First-principles data

compound, symmetry, theory, result
In2Al2PAs3, Cm, DFT-PBEsol, cell volume V 394.8 Å³; number of formula units Z 2
HgCd3STe3, R3m, rev-vdW-DF2, conventional cell volume (hexagonal axes) 811.5 Å³; number of formula units Z 3
MnFeAl, No. 62, DFT (r2SCAN), unit cell volume 155.8 Å³; number of formula units Z 4
Al2GeS, No. 122, PBE0+SOC, cell volume V (16 atoms) 351.0 Å³
Nb2WTiSi4, No. 25, BEEF-vdW, unit cell volume 123.7 Å³; number of atoms in the cell 8
Mg3HgZn2Te6, No. 156, DFT-PBEsol, volume of the conventional unit cell 380.2 Å³; number of formula units Z 1; volume per atom 31.68 Å³
Pd3AgCu2, No. 123, r²SCAN+SOC, conventional cell volume 85.19 Å³; number of atoms in the cell 6
ordered TaNiGe0.5Si0.5, No. 26, DFT (r2SCAN), cell volume (12 atoms) 163.3 Å³
Ba2Rh2Zn, No. 166, DFT-PBEsol, "volume of the unit cell (hexagonal axes, 15 atoms) 477.7 Å³; volume per atom 31.85 Å³"
FeAgSb6, No. 12, r²SCAN+rVV10, cell volume V (Z = 4) 821.8 Å³; volume per atom 25.68 Å³
anatase-type ZrO2, -, rigid-ion Morse (force field), volume of the unit cell 171.0 Å³; number of formula units Z 4; volume per atom 14.25 Å³
TiSiO4, No. 9, rigid-ion Morse (force field), unit-cell volume 1022 Å³; number of formula units Z 8; volume per atom 21.29 Å³